Calculated properties

Crystal; Functional; Debye sound velocity [km s⁻¹]; Maximum speed of sound in any direction [km s⁻¹]; Lowest elastic wave velocity along any direction [km s⁻¹]; Acoustic impedance Z (polycrystal) [MRayl]; Amorphous limit of the lattice thermal conductivity at room temperature from the Cahill model [W/m-K]
CdSb-type zinc monoarsenide; DFT-r2SCAN; 3.01; 4.93; 2.28; 28.1; 0.72